First-principles data

| compound | space group | method | result |
|---|---|---|---|
| Y₂SH₄ | R-3m, rhombohedral | r²SCAN+D3(BJ) | cell volume V (hexagonal axes, 21 atoms) 246.1 Å³ |
| ZrRhNiGa | F-43m | DFT-r2SCAN | cell volume V (Z = 4) 238.3 Å³; volume per atom 14.89 Å³ |
| β-tellurium trioxide | - | DFT-r2SCAN | cell volume V (hexagonal axes) 275.6 Å³; number of atoms in the cell 24 |
| Ta2NbSe2S4 | Cm | optB88-vdW | cell volume V 374.8 Å³; number of atoms in the cell 18 |
| BaWAs₃ | C2/m, monoclinic | DFT-r2SCAN | cell volume V 580.7 Å³; number of formula units Z 4 |
| BiSb₃O₆ | P4₃32, cubic | r²SCAN+rVV10 | cell volume V (80 atoms) 1365 Å³ |
| LaPdAl | Pnma | DFT-PBEsol | cell volume V 254.8 Å³; number of formula units Z 4 |
| Rb₂Zn₂OSe₂ | C2/m, monoclinic | DFT-r2SCAN | cell volume V 336.6 Å³; number of formula units Z 2 |